crystal & space group & method & result \\
\hline
Hf4CoC2 & Cmcm & r²SCAN & cobalt electric field gradient (V$_{zz}$) -8.75 ×10²¹ V/m²; EFG asymmetry parameter η at the Co site 0.66; modulus of the cobalt nuclear quadrupole coupling e²Qq/h 88.9 MHz; highest pure quadrupole resonance frequency of cobalt 18.2 MHz; carbon electric field gradient (V$_{zz}$) 0.31 ×10²¹ V/m²; EFG asymmetry parameter η at the C site 0.71 \\
langasite-type Sr$_3$Fe$_3$TaSi$_2$O$_{14}$ & - & r²SCAN+U & tantalum electric field gradient (V$_{zz}$) -11.7 ×10²¹ V/m²; EFG asymmetry parameter η at the Ta site 0.03; modulus of the tantalum nuclear quadrupole coupling e²Qq/h 900 MHz; highest pure quadrupole resonance frequency of tantalum 193 MHz; silicon electric field gradient (V$_{zz}$) -2.79 ×10²¹ V/m²; EFG asymmetry parameter η at the Si site 0.01 \\
MnFe & P4/mmm & r²SCAN & manganese electric field gradient (V$_{zz}$) -4.78 ×10²¹ V/m²; EFG asymmetry parameter η at the Mn site 0.00; modulus of the manganese nuclear quadrupole coupling e²Qq/h 38.1 MHz; highest pure quadrupole resonance frequency of manganese 11.4 MHz; iron electric field gradient (V$_{zz}$) 2.22 ×10²¹ V/m²; EFG asymmetry parameter η at the Fe site 0.00 \\
ordered Rb$_{1.5}$K$_{0.5}$NpTe$_3$ & C2/m & r²SCAN+rVV10 & potassium electric field gradient (V$_{zz}$) 1.35 ×10²¹ V/m²; EFG asymmetry parameter η at the K site 0.64; modulus of the potassium nuclear quadrupole coupling e²Qq/h 1.97 MHz; highest pure quadrupole resonance frequency of potassium 1.05 MHz \\
Ag2SnTe3 & Imm2 & r²SCAN+rVV10 & silver electric field gradient (V$_{zz}$) 2.82 ×10²¹ V/m²; EFG asymmetry parameter η at the Ag site 0.38; tin electric field gradient (V$_{zz}$) -10.2 ×10²¹ V/m²; EFG asymmetry parameter η at the Sn site 0.59 \\
Ca$_3$Hf$_2$ZrAs$_6$ & C2/m & r²SCAN & hafnium electric field gradient (V$_{zz}$) -4.86 ×10²¹ V/m²; EFG asymmetry parameter η at the Hf site 0.00; modulus of the hafnium nuclear quadrupole coupling e²Qq/h 396 MHz; highest pure quadrupole resonance frequency of hafnium 84.9 MHz; zirconium electric field gradient (V$_{zz}$) -1.91 ×10²¹ V/m²; EFG asymmetry parameter η at the Zr site 0.01 \\
Y$_3$Mg$_3$RhAu$_2$ & P$\bar{6}$2m & r²SCAN & yttrium electric field gradient (V$_{zz}$) -1.94 ×10²¹ V/m²; magnesium electric field gradient (V$_{zz}$) 0.79 ×10²¹ V/m²; EFG asymmetry parameter η at the Mg site 0.38; modulus of the magnesium nuclear quadrupole coupling e²Qq/h 3.82 MHz; highest pure quadrupole resonance frequency of magnesium 1.12 MHz \\
Ag$_7$Se$_3$F & Cm & r²SCAN & fluorine electric field gradient (V$_{zz}$) 4.19 ×10²¹ V/m²; EFG asymmetry parameter η at the F site 0.56 \\
Tl$_3$Sc$_3$HfSe$_8$ & R$\bar{3}$m & r²SCAN+rVV10 & thallium electric field gradient (V$_{zz}$) -8.71 ×10²¹ V/m²; EFG asymmetry parameter η at the Tl site 0.05; scandium electric field gradient (V$_{zz}$) -0.41 ×10²¹ V/m²; EFG asymmetry parameter η at the Sc site 0.52; modulus of the scandium nuclear quadrupole coupling e²Qq/h 2.19 MHz; highest pure quadrupole resonance frequency of scandium 0.456 MHz \\
C12H14MnN4O14 & P-1 & r²SCAN+U+rVV10 & manganese electric field gradient (V$_{zz}$) -4.30 ×10²¹ V/m²; EFG asymmetry parameter η at the Mn site 0.88; modulus of the manganese nuclear quadrupole coupling e²Qq/h 34.3 MHz; highest pure quadrupole resonance frequency of manganese 9.27 MHz \\
La$_3$Pd$_2$Pt$_2$Ge$_4$ & Immm & r²SCAN & palladium electric field gradient (V$_{zz}$) 2.50 ×10²¹ V/m²; modulus of the palladium nuclear quadrupole coupling e²Qq/h 39.9 MHz; highest pure quadrupole resonance frequency of palladium 11.9 MHz \\
HfPtCu$_4$ & F$\bar{4}$3m & r²SCAN & hafnium electric field gradient (V$_{zz}$) 0.00 ×10²¹ V/m²; platinum electric field gradient (V$_{zz}$) 0.00 ×10²¹ V/m²; copper electric field gradient (V$_{zz}$) -1.98 ×10²¹ V/m²; EFG asymmetry parameter η at the Cu site 0.00; modulus of the copper nuclear quadrupole coupling e²Qq/h 10.5 MHz; highest pure quadrupole resonance frequency of copper 5.26 MHz \\
La$_2$Ni$_3$IrSn$_4$ & P$\bar{4}$m2 & r²SCAN & lanthanum electric field gradient (V$_{zz}$) -2.56 ×10²¹ V/m²; EFG asymmetry parameter η at the La site 0.48; modulus of the lanthanum nuclear quadrupole coupling e²Qq/h 12.7 MHz; highest pure quadrupole resonance frequency of lanthanum 2.66 MHz \\
La$_3$Mn$_2$C$_6$ & P6$_3$/m & r²SCAN & lanthanum electric field gradient (V$_{zz}$) 4.10 ×10²¹ V/m²; EFG asymmetry parameter η at the La site 0.53; modulus of the lanthanum nuclear quadrupole coupling e²Qq/h 20.4 MHz; highest pure quadrupole resonance frequency of lanthanum 4.25 MHz \\
C$_{10}$H$_{10}$Cl$_4$N$_4$Zn & C2/c & r²SCAN+rVV10 & zinc electric field gradient (V$_{zz}$) -3.72 ×10²¹ V/m²; EFG asymmetry parameter η at the Zn site 0.11; modulus of the zinc nuclear quadrupole coupling e²Qq/h 11.0 MHz; highest pure quadrupole resonance frequency of zinc 3.29 MHz \\
CaAu2ZnAl2 & P-3m1 & r²SCAN & calcium electric field gradient (V$_{zz}$) -0.77 ×10²¹ V/m²; EFG asymmetry parameter η at the Ca site 0.00; modulus of the calcium nuclear quadrupole coupling e²Qq/h 0.757 MHz; highest pure quadrupole resonance frequency of calcium 0.162 MHz; zinc electric field gradient (V$_{zz}$) 1.31 ×10²¹ V/m²; EFG asymmetry parameter η at the Zn site 0.00 \\